Calculations on Y3CuO6 in P-1 with r²SCAN yield a phonon entropy at 50 K of 13 J/(mol K), a phonon entropy at 100 K of 46 J/(mol K), a phonon entropy at 200 K of 127 J/(mol K), a phonon entropy at 298 K of 198 J/(mol K), a phonon entropy at 600 K of 350 J/(mol K) and a phonon entropy at 1000 K of 472 J/(mol K).

With r2SCAN+rVV10, we obtain for amorphous Si58Nb30Zr7Ti5 oxide (remark: a learned potential made the glass) a vibrational entropy at 300 K of 1.97 k_B per atom and a zero-point energy of 90.1 meV per atom.

Calculations on monoclinic Bi11Sb in Cm, monoclinic with r2SCAN+rVV10 yield an energy above hull (E_hull) of 4 meV per atom, a cohesion energy of 2.57 eV atom⁻¹, a DOS at E_F of 0.06 per eV per atom, an unrenormalised electronic heat capacity coefficient of 1.6 mJ/(mol K²), a theoretical density of 9.54 g/cm^3 and a formation energy per atom including spin-orbit coupling of 0.006 eV atom⁻¹.

Calculations on monoclinic Ga2Zn5Pt4 in P2/m, monoclinic with r²SCAN yield an energy above hull (E_hull) of 91 meV per atom, a cohesion energy of 3.73 eV atom⁻¹, a DOS at E_F of 0.25 per eV per atom, an unrenormalised electronic heat capacity coefficient of 6.5 mJ/(mol K²), a theoretical density of 11.72 g/cm^3 and a formation energy per atom including spin-orbit coupling of -0.457 eV atom⁻¹.